First-principles data

Q: What does HSE06 + SOC give for conduction electrons in MgGa2SiN4 (I-42m)?
A: The maximum S²σ/τ at 300 K is 2.2 ×10¹⁰ W/(m K² s), the maximum S²σ/τ at 600 K is 7.3 ×10¹⁰ W/(m K² s) and the maximum S²σ/τ at 900 K is 16 ×10¹⁰ W/(m K² s).

Task: estimate the HSE06 + SOC result for conduction electrons in Li2SnSe3 (Cc).
Answer: maximum S²σ/τ at 300 K 5.7 ×10¹⁰ W/(m K² s), maximum S²σ/τ at 600 K 15 ×10¹⁰ W/(m K² s) and maximum S²σ/τ at 900 K 24 ×10¹⁰ W/(m K² s)

Task: estimate the HSE06 + SOC result for p-type carriers in Ca2(Se2O5)(SeO3) (P-1) (remark: The holes are so heavy that they may hop rather than move in bands, which the calculation assumes).
Answer: maximum S²σ/τ at 300 K 7.3 ×10¹⁰ W/(m K² s) and maximum S²σ/τ at 900 K 11 ×10¹⁰ W/(m K² s)

Q: What does r2SCAN + SOC give for holes in cristobalite-type BAsO4 (I-4)?
A: The maximum S²σ/τ at 300 K is 34 ×10¹⁰ W/(m K² s), the maximum S²σ/τ at 600 K is 44 ×10¹⁰ W/(m K² s) and the maximum S²σ/τ at 900 K is 41 ×10¹⁰ W/(m K² s).

Task: estimate the HSE06 + SOC result for p-type carriers in wurtz-kesterite Ag2CdSnS4.
Answer: maximum S²σ/τ at 300 K 10 ×10¹⁰ W/(m K² s), maximum S²σ/τ at 600 K 27 ×10¹⁰ W/(m K² s) and maximum S²σ/τ at 900 K 38 ×10¹⁰ W/(m K² s)

Q: What does r2SCAN + SOC give for electrons in HP-Bi2O3 (P31c)?
A: The peak relaxation-time-normalized power factor at 300 K with S at least 100 μV K⁻¹ in absolute value is 2.4 ×10¹⁰ W/(m K² s), the peak relaxation-time-normalized power factor at 600 K with S at least 100 μV K⁻¹ in absolute value is 6.7 ×10¹⁰ W/(m K² s) and the peak relaxation-time-normalized power factor at 900 K with S at least 100 μV K⁻¹ in absolute value is 18 ×10¹⁰ W/(m K² s).

Task: estimate the HSE06 + SOC result for conduction electrons in BiTeSe (C2/m).
Answer: peak relaxation-time-normalized power factor at 300 K with S at least 100 μV K⁻¹ in absolute value 2.0 ×10¹⁰ W/(m K² s)

Task: estimate the r2SCAN + SOC result for conduction electrons in La3TaO7 (Cmmm).
Answer: maximum S²σ/τ at 300 K 14 ×10¹⁰ W/(m K² s), maximum S²σ/τ at 600 K 25 ×10¹⁰ W/(m K² s) and maximum S²σ/τ at 900 K 37 ×10¹⁰ W/(m K² s)

Q: What does r2SCAN + SOC give for p-type carriers in Ca2HfZrN4 (P2/m) (remark: The undoped crystal's own electrons and holes change the coefficient by 10 μV/K or more up to 10¹⁸ per cm³ at 900 K, and the second set's often at heavier doping and lower temperature too. Those values hang on the gap, and on giving electrons and holes the same relaxation time. r2SCAN usually makes a gap too narrow. HSE06 gives these bands a gap of 1.37 eV)?
A: The peak relaxation-time-normalized power factor at 600 K with S at least 100 μV K⁻¹ in absolute value is 18 ×10¹⁰ W/(m K² s).

Q: What does HSE06 + SOC give for electrons in CuSiAsS (R3m)?
A: The peak relaxation-time-normalized power factor at 600 K with S at least 100 μV K⁻¹ in absolute value is 49 ×10¹⁰ W/(m K² s).

Task: estimate the HSE06 + SOC result for conduction electrons in Nb3TeI7 (P3m1).
Answer: maximum S²σ/τ at 300 K 6.6 ×10¹⁰ W/(m K² s), maximum S²σ/τ at 600 K 12 ×10¹⁰ W/(m K² s) and maximum S²σ/τ at 900 K 13 ×10¹⁰ W/(m K² s)

Task: estimate the HSE06 + SOC result for conduction electrons in AuInSe2 (I-42m).
Answer: peak relaxation-time-normalized power factor at 300 K with S at least 100 μV K⁻¹ in absolute value 2.4 ×10¹⁰ W/(m K² s) and peak relaxation-time-normalized power factor at 600 K with S at least 100 μV K⁻¹ in absolute value 18 ×10¹⁰ W/(m K² s)

Task: estimate the HSE06 + SOC result for conduction electrons in In2SnTe (I-42d).
Answer: peak relaxation-time-normalized power factor at 600 K with S at least 100 μV K⁻¹ in absolute value 1.5 ×10¹⁰ W/(m K² s) and peak relaxation-time-normalized power factor at 900 K with S at least 100 μV K⁻¹ in absolute value 3.9 ×10¹⁰ W/(m K² s)

Q: What does r2SCAN + SOC give for electrons in SrYCuTe2Se (Cmcm) (remark: The undoped crystal's own electrons and holes change the coefficient by 10 μV/K or more up to 10¹⁸ per cm³ at 900 K, and the second set's often at heavier doping and lower temperature too. Those values hang on the gap, and on giving electrons and holes the same relaxation time. r2SCAN usually makes a gap too narrow. HSE06 gives these bands a gap of 1.10 eV)?
A: The maximum S²σ/τ at 300 K is 3.4 ×10¹⁰ W/(m K² s), the maximum S²σ/τ at 600 K is 9.4 ×10¹⁰ W/(m K² s) and the maximum S²σ/τ at 900 K is 17 ×10¹⁰ W/(m K² s).

Task: estimate the r2SCAN + SOC result for p-type carriers in BaSiN2 (Cmce).
Answer: maximum S²σ/τ at 300 K 13 ×10¹⁰ W/(m K² s), maximum S²σ/τ at 600 K 29 ×10¹⁰ W/(m K² s) and maximum S²σ/τ at 900 K 43 ×10¹⁰ W/(m K² s)

Task: estimate the HSE06 + SOC result for p-type carriers in Sr2As6O11 (P1).
Answer: maximum S²σ/τ at 300 K 5.1 ×10¹⁰ W/(m K² s), maximum S²σ/τ at 600 K 7.7 ×10¹⁰ W/(m K² s) and maximum S²σ/τ at 900 K 8.3 ×10¹⁰ W/(m K² s)

Task: estimate the r2SCAN + SOC result for holes in BaSiO3 (P212121) (remark: The holes are so heavy that they may hop rather than move in bands, which the calculation assumes).
Answer: maximum S²σ/τ at 300 K 12 ×10¹⁰ W/(m K² s), maximum S²σ/τ at 600 K 17 ×10¹⁰ W/(m K² s) and maximum S²σ/τ at 900 K 16 ×10¹⁰ W/(m K² s)

Task: estimate the HSE06 + SOC result for electrons in stannite Cu2ZnGeSe4 (I-42m).
Answer: peak relaxation-time-normalized power factor at 300 K with S at least 100 μV K⁻¹ in absolute value 1.2 ×10¹⁰ W/(m K² s) and peak relaxation-time-normalized power factor at 600 K with S at least 100 μV K⁻¹ in absolute value 12 ×10¹⁰ W/(m K² s)

Task: estimate the r2SCAN + SOC result for conduction electrons in CaLaAl3O7 (P2_1).
Answer: maximum S²σ/τ at 300 K 3.0 ×10¹⁰ W/(m K² s), maximum S²σ/τ at 600 K 7.5 ×10¹⁰ W/(m K² s) and maximum S²σ/τ at 900 K 11 ×10¹⁰ W/(m K² s)

Task: estimate the r2SCAN + SOC result for p-type carriers in Mg4TeSe2S (P-4m2).
Answer: maximum S²σ/τ at 300 K 29 ×10¹⁰ W/(m K² s), maximum S²σ/τ at 600 K 49 ×10¹⁰ W/(m K² s) and maximum S²σ/τ at 900 K 59 ×10¹⁰ W/(m K² s)

Task: estimate the HSE06 + SOC result for p-type carriers in Cu2B2SeS3 (C2).
Answer: peak relaxation-time-normalized power factor at 300 K with S at least 100 μV K⁻¹ in absolute value 6.7 ×10¹⁰ W/(m K² s)

Q: What does HSE06 + SOC give for p-type carriers in BaAg2SiSe4 (I-42m)?
A: The maximum S²σ/τ at 300 K is 2.7 ×10¹⁰ W/(m K² s), the maximum S²σ/τ at 600 K is 8.2 ×10¹⁰ W/(m K² s) and the maximum S²σ/τ at 900 K is 18 ×10¹⁰ W/(m K² s).

Task: estimate the r2SCAN + SOC result for p-type carriers in HgZnS2 (Pmn2_1) (remark: The undoped crystal's own electrons and holes change the coefficient by 10 μV/K or more up to 10¹⁸ per cm³ at 900 K, and the second set's often at heavier doping and lower temperature too. Those values hang on the gap, and on giving electrons and holes the same relaxation time. r2SCAN usually makes a gap too narrow. HSE06 gives these bands a gap of 1.48 eV).
Answer: peak relaxation-time-normalized power factor at 600 K with S at least 100 μV K⁻¹ in absolute value 22 ×10¹⁰ W/(m K² s)

Task: estimate the r2SCAN + SOC result for holes in Na2B2O4(OH)4·6H2O (P-1) (remark: The holes are so heavy that they may hop rather than move in bands, which the calculation assumes).
Answer: maximum S²σ/τ at 300 K 3.5 ×10¹⁰ W/(m K² s), maximum S²σ/τ at 600 K 2.3 ×10¹⁰ W/(m K² s) and maximum S²σ/τ at 900 K 1.8 ×10¹⁰ W/(m K² s)